At the r2SCAN level, Y6In2C (space group Fm-3m) shows an E_above_hull of 16 meV per atom, a cohesion energy of 4.66 eV/atom, a density of states at the Fermi level of 0.55 per eV per atom, a γ_bare of 11.61 mJ/(mol K²) and a mass per unit volume of 5.45 g/cm^3. According to r2SCAN+rVV10, Ni3Bi2 (space group P-3m1) has an E_above_hull of 82 meV per atom, a cohesion energy of 3.88 eV/atom, a density of states at the Fermi level of 0.83 per eV per atom, a γ_bare of 9.75 mJ/(mol K²), a mass per unit volume of 10.4 g/cm^3 and a DFT+SOC formation energy of 0.126 eV/atom. At the PBEsol+DMFT level, Mo2Sb3 (space group R-3c) shows a γ of 15.430 mJ/(mol K²). At the r2SCAN level, MgIr2O6 (space group P321) shows an E_above_hull of 90 meV per atom, a cohesion energy of 4.93 eV/atom, a density of states at the Fermi level of 0.47 per eV per atom, a γ_bare of 9.90 mJ/(mol K²), a mass per unit volume of 9.14 g/cm^3 and a DFT+SOC formation energy of -1.287 eV/atom. At the r2SCAN, harmonic, at constant volume level, YZn3Ga (space group I4mm) shows a harmonic heat capacity CV at 298 K (r2SCAN) of 119.0 J/(mol K). According to r2SCAN, hollandite KCr4O8 has an E_above_hull of 0.0 meV per atom, a cohesion energy of 5.16 eV/atom, a density of states at the Fermi level of 0.24 per eV per atom, a γ_bare of 7.4 mJ/(mol K²) and a mass per unit volume of 4.47 g/cm^3. According to r2SCAN, Sm3FeAlS7 (space group P63) has a CV at 50 K of 73 J/(mol K), a CV at 100 K of 163 J/(mol K), a CV at 200 K of 245 J/(mol K), a CV at 298 K of 271 J/(mol K), a CV at 600 K of 292 J/(mol K) and a CV at 1000 K of 296 J/(mol K). According to r2SCAN, La4PdGe (space group Pmmn) has an E_above_hull of 104 meV per atom, a cohesion energy of 4.52 eV/atom, a density of states at the Fermi level of 0.95 per eV per atom, a γ_bare of 13.44 mJ/(mol K²) and a mass per unit volume of 7.23 g/cm^3. At the r2SCAN+rVV10, quasi-harmonic to first order, at constant pressure, with the electrons' part, if any level, MgBeSe2 (space group I-42d) shows a heat capacity at constant pressure at 300 K (r2SCAN) of 86.8 J/(mol K). At the r2SCAN+DMFT at 600 K with a fixed double counting level, LaNiCd (space group Cmcm) shows a magnetic-ion contribution to the states at the poorer edge of the DMFT gap (0 if there is no gap or a wide band sets it) of 0.00 % and an electronic heat capacity coefficient by DMFT of 4.98 mJ/(mol K²). According to r2SCAN, quasi-harmonic to first order, at constant pressure, with the electrons' part, if any, Ta3V2WC (space group Fd-3m) has a heat capacity at constant pressure at 300 K (r2SCAN) of 157.5 J/(mol K). Experimentally, Zn2TiO4 (P4322) has a standard entropy of 144.8 J/(mol K) (tetragonal, 298 K). According to r2SCAN, ordered inverse spinel Zn2TiO4 has a vibrational entropy at 50 K of 8.4 J/(mol K), a vibrational entropy at 100 K of 33.6 J/(mol K), a vibrational entropy at 200 K of 90.3 J/(mol K), a vibrational entropy at 298 K of 139.3 J/(mol K), a vibrational entropy at 600 K of 245.7 J/(mol K) and a vibrational entropy at 1000 K of 331.1 J/(mol K). According to PBEsol+DMFT, TiNbCo4 (space group F-43m) (m/n superlattice, m = 1, n = 1) has a γ of 36.924 mJ/(mol K²). According to r2SCAN+rVV10, SnGeSb2 (space group R-3m) has an E_above_hull of 107 meV per atom, a cohesion energy of 3.18 eV/atom, a density of states at the Fermi level of 0.43 per eV per atom, a γ_bare of 4.00 mJ/(mol K²), a mass per unit volume of 6.93 g/cm^3 and a DFT+SOC formation energy of 0.100 eV/atom. At the r2SCAN level, Y2HfAu6 (space group C2/m) shows an E_above_hull of 88 meV per atom, a cohesion energy of 4.63 eV/atom, a density of states at the Fermi level of 0.37 per eV per atom, a γ_bare of 7.92 mJ/(mol K²), a mass per unit volume of 13.97 g/cm^3 and a DFT+SOC formation energy of -0.739 eV/atom. According to r2SCAN, TaRh4Pt2 (space group P1) has an E_above_hull of 34 meV per atom, a cohesion energy of 6.28 eV/atom, a density of states at the Fermi level of 0.86 per eV per atom, a γ_bare of 14.21 mJ/(mol K²), a mass per unit volume of 15.94 g/cm^3 and a DFT+SOC formation energy of -0.407 eV/atom. According to r2SCAN+rVV10, CsRbTeSe (space group P3m1) has a CV at 50 K of 69.6 J/(mol K), a CV at 100 K of 88.8 J/(mol K), a CV at 200 K of 96.4 J/(mol K), a CV at 298 K of 98.4 J/(mol K), a CV at 600 K of 99.2 J/(mol K) and a CV at 1000 K of 99.6 J/(mol K). At the r2SCAN level, HgIn8 (space group I4/mmm) shows a cohesion energy of 2.18 eV/atom, a density of states at the Fermi level of 0.43 per eV per atom, a γ_bare of 9.09 mJ/(mol K²), a mass per unit volume of 7.98 g/cm^3 and a DFT+SOC formation energy of 0.001 eV/atom. At the r2SCAN level, IrPd2Zn3Ga3 (space group P-62m) shows an E_above_hull of 96 meV per atom, a cohesion energy of 3.53 eV/atom, a density of states at the Fermi level of 0.27 per eV per atom, a γ_bare of 5.85 mJ/(mol K²), a mass per unit volume of 10.1 g/cm^3 and a DFT+SOC formation energy of -0.386 eV/atom. At the r2SCAN+rVV10 level, SiSeS (space group P21/c) shows a vibrational entropy at 50 K of 12.0 J/(mol K), a vibrational entropy at 100 K of 30.6 J/(mol K), a vibrational entropy at 200 K of 61.8 J/(mol K), a vibrational entropy at 298 K of 85.2 J/(mol K), a vibrational entropy at 600 K of 132.9 J/(mol K) and a vibrational entropy at 1000 K of 170.1 J/(mol K). According to r2SCAN, Pt2InSi2 (space group C2/m) has an E_above_hull of 73 meV per atom, a cohesion energy of 5.14 eV/atom, a density of states at the Fermi level of 0.23 per eV per atom, a γ_bare of 2.65 mJ/(mol K²), a mass per unit volume of 10.87 g/cm^3 and a DFT+SOC formation energy of -0.502 eV/atom. At the PBEsol+DMFT level, Rh2In2Sn (space group P-3m1) (-1.5% biaxial strain in the (0001) plane) shows a γ of 5.020 mJ/(mol K²). At the PBEsol+DMFT level, Fe3Ge (space group Pm-3m) (-1% [111] uniaxial strain) shows a γ of 134.12 mJ/(mol K²). According to PBEsol+DMFT, the (110) face of MgHfNiZn (space group F-43m) (4.4 Å thick) has a γ of 9.356 mJ/(mol K²).